{"formula": "Co₃Ni", "sg": "Pm3̄m, No. 221", "xc": "r²SCAN", "3d orbital population per Co atom (occupied states)": 7.7, "occupied Co 3d band center relative to the Fermi level [eV]": -3.03, "3d orbital population per Ni atom (occupied states)": 8.8, "occupied Ni 3d band center relative to the Fermi level [eV]": -2.33}
{"formula": "NbNiRhZn", "sg": "I4̄m2, No. 119", "xc": "r²SCAN", "4d orbital population per Nb atom (occupied states)": 4.4, "occupied Nb 4d band center relative to the Fermi level [eV]": -3.20, "3d orbital population per Ni atom (occupied states)": 8.8, "occupied Ni 3d band center relative to the Fermi level [eV]": -2.41, "4d orbital population per Rh atom (occupied states)": 8.4, "occupied Rh 4d band center relative to the Fermi level [eV]": -3.43}
{"formula": "magnesium orthotellurate", "sg": "P2₁/c, No. 14", "xc": "r²SCAN", "5s orbital population per Te atom (occupied states)": 0.6, "normalized first moment of the occupied Te 5s projected density of states about the VBM [eV]": -8.92, "5p orbital population per Te atom (occupied states)": 1.2, "normalized first moment of the occupied Te 5p projected density of states about the VBM [eV]": -5.07, "2p orbital population per O atom (occupied states)": 5.3, "normalized first moment of the occupied O 2p projected density of states about the VBM [eV]": -2.05}
{"formula": "CsRbSeO₃", "sg": "P3̄m1, No. 164", "xc": "r²SCAN", "2p orbital population per O atom (occupied states)": 5.0, "normalized first moment of the occupied O 2p projected density of states about the VBM [eV]": -1.97}
{"formula": "Ba2(C3O3N3)(OCN)", "sg": "P-1", "xc": "r²SCAN", "5p orbital population per Ba atom (occupied states)": 6.0, "normalized first moment of the occupied Ba 5p projected density of states about the VBM [eV]": -10.63, "2p orbital population per C atom (occupied states)": 1.8, "normalized first moment of the occupied C 2p projected density of states about the VBM [eV]": -5.53, "2p orbital population per O atom (occupied states)": 4.9, "normalized first moment of the occupied O 2p projected density of states about the VBM [eV]": -3.08}
{"formula": "Li₂Sr₂UTe₅", "sg": "C2/m, No. 12", "xc": "r²SCAN+rVV10", "6d orbital population per U atom (occupied states)": 2.4, "5f orbital population per U atom (occupied states)": 3.0, "normalized first moment of the occupied U 5f projected density of states about the VBM [eV]": -0.78, "5s orbital population per Te atom (occupied states)": 1.8, "normalized first moment of the occupied Te 5s projected density of states about the VBM [eV]": -10.51, "5p orbital population per Te atom (occupied states)": 4.9}
{"formula": "GdBiO₄", "sg": "C2/c, No. 15", "xc": "r²SCAN", "5d orbital population per Gd atom (occupied states)": 1.1, "normalized first moment of the occupied Gd 5d projected density of states about the VBM [eV]": -2.40, "4f orbital population per Gd atom (occupied states)": 7.1, "normalized first moment of the occupied Gd 4f projected density of states about the VBM [eV]": -2.02, "6s orbital population per Bi atom (occupied states)": 1.0, "normalized first moment of the occupied Bi 6s projected density of states about the VBM [eV]": -8.57}
{"formula": "perovskite Mn₂CrSbO₆", "xc": "r²SCAN+U", "5p orbital population per Sb atom (occupied states)": 1.1, "normalized first moment of the occupied Sb 5p projected density of states about the VBM [eV]": -5.93, "2p orbital population per O atom (occupied states)": 5.1, "normalized first moment of the occupied O 2p projected density of states about the VBM [eV]": -3.62}
{"formula": "LiNpCl6", "sg": "C2/m", "xc": "r²SCAN+rVV10", "6d orbital population per Np atom (occupied states)": 2.4, "5f orbital population per Np atom (occupied states)": 3.8, "normalized first moment of the occupied Np 5f projected density of states about the VBM [eV]": -1.26, "3p orbital population per Cl atom (occupied states)": 5.3, "normalized first moment of the occupied Cl 3p projected density of states about the VBM [eV]": -2.08}
{"formula": "C4HF3N2O", "sg": "P21/c", "xc": "r²SCAN+rVV10", "2p orbital population per C atom (occupied states)": 2.0, "normalized first moment of the occupied C 2p projected density of states about the VBM [eV]": -6.08, "1s orbital population per H atom (occupied states)": 0.4, "normalized first moment of the occupied H 1s projected density of states about the VBM [eV]": -7.75, "2p orbital population per O atom (occupied states)": 4.7, "normalized first moment of the occupied O 2p projected density of states about the VBM [eV]": -2.77}
{"formula": "La4Ti3O8S4", "sg": "C2", "xc": "r²SCAN", "5d orbital population per La atom (occupied states)": 1.4, "normalized first moment of the occupied La 5d projected density of states about the VBM [eV]": -3.11, "4f orbital population per La atom (occupied states)": 0.2, "normalized first moment of the occupied La 4f projected density of states about the VBM [eV]": -1.98, "3d orbital population per Ti atom (occupied states)": 2.1, "normalized first moment of the occupied Ti 3d projected density of states about the VBM [eV]": -3.87}
{"formula": "SrZr₆O₂F₂₂", "sg": "P6₃mc, No. 186", "xc": "r²SCAN", "4d orbital population per Zr atom (occupied states)": 1.5, "normalized first moment of the occupied Zr 4d projected density of states about the VBM [eV]": -3.89, "2p orbital population per O atom (occupied states)": 4.9, "normalized first moment of the occupied O 2p projected density of states about the VBM [eV]": -1.33, "2p orbital population per F atom (occupied states)": 5.6, "normalized first moment of the occupied F 2p projected density of states about the VBM [eV]": -2.80}
{"formula": "CaFeCmO4", "sg": "Cmc21", "xc": "r²SCAN+U", "3d orbital population per Fe atom (occupied states)": 5.7, "normalized first moment of the occupied Fe 3d projected density of states about the VBM [eV]": -5.66, "Cm 6d electron count per atom (filled states)": 1.3, "occupied Cm 6d band center relative to the VBM [eV]": -3.20, "Cm 5f electron count per atom (filled states)": 7.1, "occupied Cm 5f band center relative to the VBM [eV]": -1.37}
{"formula": "Nb₄AuC₂Sb", "sg": "P6̄m2, No. 187", "xc": "r²SCAN", "4d orbital population per Nb atom (occupied states)": 4.1, "occupied Nb 4d band center relative to the Fermi level [eV]": -3.25, "5d orbital population per Au atom (occupied states)": 9.5, "occupied Au 5d band center relative to the Fermi level [eV]": -4.64, "2p orbital population per C atom (occupied states)": 3.2, "occupied C 2p band center relative to the Fermi level [eV]": -4.58}
{"formula": "C24H16Au2N8Pt", "sg": "P-1", "xc": "r²SCAN+rVV10", "5d orbital population per Pt atom (occupied states)": 8.4, "normalized first moment of the occupied Pt 5d projected density of states about the VBM [eV]": -2.47, "5d orbital population per Au atom (occupied states)": 9.5, "normalized first moment of the occupied Au 5d projected density of states about the VBM [eV]": -2.68, "2p orbital population per C atom (occupied states)": 2.7, "normalized first moment of the occupied C 2p projected density of states about the VBM [eV]": -4.98}
{"formula": "Y₅CoRh₄", "sg": "P4/mmm, No. 123", "xc": "r²SCAN", "4d orbital population per Y atom (occupied states)": 2.0, "occupied Y 4d band center relative to the Fermi level [eV]": -2.34, "3d orbital population per Co atom (occupied states)": 7.8, "occupied Co 3d band center relative to the Fermi level [eV]": -1.80, "4d orbital population per Rh atom (occupied states)": 8.4, "occupied Rh 4d band center relative to the Fermi level [eV]": -2.43}
{"formula": "C₉H₁₃ClCuN₂O₃", "sg": "P2₁, No. 4", "xc": "r²SCAN+rVV10", "2p orbital population per N atom (occupied states)": 3.7, "normalized first moment of the occupied N 2p projected density of states about the VBM [eV]": -4.83, "1s orbital population per H atom (occupied states)": 0.6, "normalized first moment of the occupied H 1s projected density of states about the VBM [eV]": -6.26, "3d orbital population per Cu atom (occupied states)": 9.3, "normalized first moment of the occupied Cu 3d projected density of states about the VBM [eV]": -2.27}
{"formula": "La₄PtIn", "sg": "F4̄3m, No. 216", "xc": "r²SCAN", "5d orbital population per La atom (occupied states)": 2.2, "occupied La 5d band center relative to the Fermi level [eV]": -1.49, "4f orbital population per La atom (occupied states)": 0.1, "occupied La 4f band center relative to the Fermi level [eV]": -1.48, "5d orbital population per Pt atom (occupied states)": 8.8, "occupied Pt 5d band center relative to the Fermi level [eV]": -3.73}
{"formula": "Pd₂NiGa", "sg": "Fm3̄m, No. 225", "xc": "r²SCAN", "4p orbital population per Ga atom (occupied states)": 2.2, "occupied Ga 4p band center relative to the Fermi level [eV]": -4.04}
{"formula": "Fe₆RhIr", "sg": "P4/mmm, No. 123", "xc": "r²SCAN", "3d orbital population per Fe atom (occupied states)": 6.6, "occupied Fe 3d band center relative to the Fermi level [eV]": -2.84, "4d orbital population per Rh atom (occupied states)": 8.4, "occupied Rh 4d band center relative to the Fermi level [eV]": -3.26, "5d orbital population per Ir atom (occupied states)": 8.1, "occupied Ir 5d band center relative to the Fermi level [eV]": -3.44}
{"formula": "Rb₃Ga₂F₉", "sg": "P6₃/mmc, No. 194", "xc": "r²SCAN", "4p orbital population per Rb atom (occupied states)": 6.0, "normalized first moment of the occupied Rb 4p projected density of states about the VBM [eV]": -6.45, "4s orbital population per Ga atom (occupied states)": 0.4, "normalized first moment of the occupied Ga 4s projected density of states about the VBM [eV]": -4.47, "4p orbital population per Ga atom (occupied states)": 0.6, "normalized first moment of the occupied Ga 4p projected density of states about the VBM [eV]": -2.62}
{"formula": "YZr₂Ga₆", "sg": "P6/mmm, No. 191", "xc": "r²SCAN", "4d orbital population per Y atom (occupied states)": 2.2, "occupied Y 4d band center relative to the Fermi level [eV]": -2.42, "4d orbital population per Zr atom (occupied states)": 3.0, "occupied Zr 4d band center relative to the Fermi level [eV]": -1.90, "4s orbital population per Ga atom (occupied states)": 0.9, "occupied Ga 4s band center relative to the Fermi level [eV]": -7.77}
{"formula": "CaNi4Ga2", "sg": "P42/mnm", "xc": "r²SCAN", "3d orbital population per Ni atom (occupied states)": 8.9, "occupied Ni 3d band center relative to the Fermi level [eV]": -1.81, "4s orbital population per Ga atom (occupied states)": 1.4, "occupied Ga 4s band center relative to the Fermi level [eV]": -6.97, "4p orbital population per Ga atom (occupied states)": 2.6, "occupied Ga 4p band center relative to the Fermi level [eV]": -3.06}
{"formula": "Ba₂PrPaO₆", "sg": "P2₁/c, No. 14", "xc": "r²SCAN", "5f orbital population per Pa atom (occupied states)": 1.5, "normalized first moment of the occupied Pa 5f projected density of states about the VBM [eV]": -1.29, "2p orbital population per O atom (occupied states)": 4.9, "normalized first moment of the occupied O 2p projected density of states about the VBM [eV]": -1.45}
{"formula": "NaTl₂YCl₆", "sg": "P2₁/c, No. 14", "xc": "r²SCAN+rVV10", "6s orbital population per Tl atom (occupied states)": 2.0, "normalized first moment of the occupied Tl 6s projected density of states about the VBM [eV]": -2.65, "6p orbital population per Tl atom (occupied states)": 0.7, "4d orbital population per Y atom (occupied states)": 1.6, "3p orbital population per Cl atom (occupied states)": 5.5, "normalized first moment of the occupied Cl 3p projected density of states about the VBM [eV]": -1.64}
{"formula": "CaLa2SbN", "sg": "P4/mmm", "xc": "r²SCAN+rVV10", "5d orbital population per La atom (occupied states)": 2.1, "occupied La 5d band center relative to the Fermi level [eV]": -2.50, "4f orbital population per La atom (occupied states)": 0.2, "occupied La 4f band center relative to the Fermi level [eV]": -2.31, "5s orbital population per Sb atom (occupied states)": 1.5, "occupied Sb 5s band center relative to the Fermi level [eV]": -9.88}
{"formula": "Mg₂NbPt₃Bi₃", "sg": "Cc, No. 9", "xc": "r²SCAN", "4d orbital population per Nb atom (occupied states)": 4.1, "occupied Nb 4d band center relative to the Fermi level [eV]": -2.88, "5d orbital population per Pt atom (occupied states)": 9.1, "occupied Pt 5d band center relative to the Fermi level [eV]": -4.05, "6s orbital population per Bi atom (occupied states)": 1.8, "occupied Bi 6s band center relative to the Fermi level [eV]": -11.69}
{"formula": "half-Heusler TiCoSb", "sg": "F-43m", "xc": "r²SCAN", "5p orbital population per Sb atom (occupied states)": 3.8, "normalized first moment of the occupied Sb 5p projected density of states about the VBM [eV]": -3.42}
{"formula": "BaMg₃", "sg": "Cmcm, No. 63", "xc": "r²SCAN", "5p orbital population per Ba atom (occupied states)": 6.0, "occupied Ba 5p band center relative to the Fermi level [eV]": -14.14}
{"formula": "Pd₄Pt₄Te", "sg": "I4/mmm, No. 139", "xc": "r²SCAN", "4d orbital population per Pd atom (occupied states)": 9.3, "occupied Pd 4d band center relative to the Fermi level [eV]": -2.80, "5d orbital population per Pt atom (occupied states)": 9.0, "occupied Pt 5d band center relative to the Fermi level [eV]": -3.08, "5s orbital population per Te atom (occupied states)": 1.8, "occupied Te 5s band center relative to the Fermi level [eV]": -12.51}
{"formula": "Sr2CaPd7Pt2", "sg": "R-3m", "xc": "r²SCAN", "4d orbital population per Pd atom (occupied states)": 9.4, "occupied Pd 4d band center relative to the Fermi level [eV]": -2.65, "5d orbital population per Pt atom (occupied states)": 9.2, "occupied Pt 5d band center relative to the Fermi level [eV]": -2.54}
{"formula": "Sr₂MnSbO₆", "sg": "I4/m, No. 87", "xc": "r²SCAN+U", "3d orbital population per Mn atom (occupied states)": 4.9, "normalized first moment of the occupied Mn 3d projected density of states about the VBM [eV]": -3.95, "5s orbital population per Sb atom (occupied states)": 0.7, "normalized first moment of the occupied Sb 5s projected density of states about the VBM [eV]": -8.99, "5p orbital population per Sb atom (occupied states)": 1.0, "normalized first moment of the occupied Sb 5p projected density of states about the VBM [eV]": -5.69}